| Compound | Space group | Case | Method | Result |
|---|---|---|---|---|
| monoclinic I2NbO | C2 | - | r²SCAN+rVV10 | density ρ 5.55 g/cm^3; energy above the convex hull of competing phases -34 meV atom⁻¹; cohesion energy 4.60 eV atom⁻¹ |
| orthorhombic S2Si | - | +3.6% [100] uniaxial strain, lateral dimensions fixed | r²SCAN+rVV10 | theoretical minimum direct energy gap 3.458 eV |
| rhombohedral Co3IrO6 | R3 | - | r²SCAN+U | density ρ 7.76 g/cm^3; energy above the convex hull of competing phases 119 meV atom⁻¹; density of states at the Fermi energy 0.30 per eV per atom |
| SrLaPt2 | Pmma | - | a learned potential, on a structure that the potential relaxed and DFT didn't | V_MLIP (MLIP-relaxed geometry, not DFT-relaxed) 25.02 Å3/atom; MLIP formation energy (MLIP-relaxed structure, no DFT relaxation) -0.917 eV atom⁻¹; ML-potential decomposition energy (negative if stable, structure relaxed by the potential and not by DFT) 27 meV atom⁻¹ |